1. Ag2Ga2Se3S (space group C2), Ga on Ag's site: hybrid DFT (HSE06) (remark: further charges may be stable) E(2+/0) - E_VBM 1.18 eV, E_CBM - E(2+/0) 0.46 eV
2. Mg2TeSe (space group Cm), Br on Se's site, site 2a at 0.93 0 0.29: hybrid DFT (HSE06) E(+/0) - E_VBM 2.95 eV, E_CBM - E(+/0) 0.06 eV, E(0/−) - E_VBM 3.01 eV, E_CBM - E(0/−) 0.00 eV
3. RbIn3Br4 (space group Cmmm): r2SCAN+rVV10 DOS effective mass m_d* of the conduction band 0.58 m₀, electron effective density of states (Nc) at 300 K 1.1e+19 per cm³, E_CB2 − E_CB1 0.27 eV, hole effective mass m_p* 0.32 m₀, hole density-of-states effective mass 0.46 m₀, hole effective density of states (Nv) at 300 K 7.9e+18 per cm³
4. BaLaGa3O7 (space group Cmm2): DFT (r2SCAN) (remark: without LO-TO splitting) top zone-centre optical mode 812 cm-1
5. Ba2HfVO6 (space group I4/mmm): r2SCAN+U average electron effective mass 0.99 m₀
6. Ba3Zn8Al3 (space group Immm): DFT (r2SCAN) ⟨q_Bader⟩(Ba) 1.13 e, ⟨q_Bader⟩(Zn) -0.57 e, ⟨q_Bader⟩(Al) 0.39 e
7. Ba3Sc2O6 (space group I4/mmm), neutral Ba vacancy, site 4e at 0 0 0.18, Ba-rich: DFT (r2SCAN) unrelaxed formation energy E_f 9.40 eV
8. C2H8NNaO6P2 (space group P-1), p-type transport: r2SCAN with spin–orbit coupling 900 K Seebeck coefficient when doped to 1e+18 carriers per cubic centimeter 759 uV/K, 900 K Seebeck coefficient when doped to 1e+19 carriers per cubic centimeter 560 uV/K, 900 K Seebeck coefficient when doped to 1e+20 carriers per cubic centimeter 362 uV/K, 900 K Seebeck coefficient when doped to 1e+21 carriers per cubic centimeter 165 uV/K
9. YBiIrSe5 (space group Pmn2_1): r2SCAN+rVV10 net magnetic moment μ 0.0 Bohr magnetons per atom
10. Mo(O2)F5 (space group Immm): r2SCAN+rVV10 formation energy per atom -2.0 eV atom⁻¹
11. LaPtAuIn2 (space group P4/nmm): DFT (r2SCAN) shortest Pt–In distance 2.61 angstrom, shortest Au–In distance 2.74 angstrom, shortest La–Pt distance 3.46 angstrom
12. Zr3S4Te2 (space group P3m1), under an applied pressure of 6 GPa: r2SCAN+D3(BJ) dilatation ΔV/V -11.73 %
13. Mg4PdAl (space group I422): DFT (r2SCAN) reflectivity at 450 nm 72 %, reflectivity at 550 nm 75 %, reflectivity at 633 nm 77 %, reflectivity at 650 nm 78 %
14. ScPdGe (space group P-62m): DFT (r2SCAN) Drude plasma energy 3.8 eV, root-mean-square Fermi velocity 0.38 ×10⁶ m/s, electron–phonon coupling-weighted log-average phonon energy ħω_log 13 meV, ħω̄_2 16 meV, λ⟨(ħω)²⟩ 170 meV², phonon energy at which the cumulative electron-phonon coupling λ(ω) reaches half its total 13 meV
15. Ba2Ni4Ga3Sn (space group P-4m2): DFT (r2SCAN) shortest Ni–Ga distance 2.44 angstrom, shortest Ni–Sn distance 2.57 angstrom, shortest Ba–Ni distance 3.29 angstrom
16. Sr2Bi2Se5 (space group P-3m1), at 300 K: r2SCAN+rVV10 heat-carrier mean free path (median) 15 nm, v_median of heat-carrying phonons 1.5 km/s, median τ_ph (heat carriers) 10 ps
17. Si4C (space group C2), neutral Si vacancy (site 2 of 5), simulation box of 40 atoms: DFT (r2SCAN) largest atomic shift in the host crystal 0.563 angstrom
18. Ag2ZnIn2S5 (space group Cm): DFT (r2SCAN) electron polaron coupling constant α 0.391, e⁻ polaron binding energy 14 meV, electron-polaron mass m_pol 0.16 m₀, Fröhlich polaron coupling constant for holes 1.11, E_b (hole polaron) 39 meV, m* (hole polaron) 1.1 m₀
19. Mn3Co (space group P4/mmm): DFT (r2SCAN) unscreened free-carrier plasma energy ħω_p 3.65 eV, lowest of the three principal unscreened plasma energies 3.52 eV, lowest plasmon energy 14.64 eV, fraction of incident sunlight absorbed by an opaque specimen 46 %, T_lum (film thickness 10 nm) 16 %, bandwidth of hyperbolic dispersion 0.00 eV
20. CdZn4Se3Te2 (space group Cm), +1.6% (001) biaxial strain: DFT (PBEsol) volume per atom 26 A^3/atom
21. PtS2 (space group R-3m), H interstitial defect, in the growth environment that most promotes this defect: r2SCAN+rVV10 with HSE06 band edges formation energy (E_F = E_g/2) 1.11 eV
22. Ba5GeBr4 (space group I4/m): DFT (r2SCAN) volume per atom 38 A^3/atom
23. layered LiVO2 (space group R-3m): vdW-DF2 formation energy per atom -2.5 eV atom⁻¹
24. Ti3AlC (space group Pm-3m), ε_[110] = +0.75%, uniaxial: DFT (PBEsol) (remark: without LO-TO splitting) top zone-centre optical mode 711 cm-1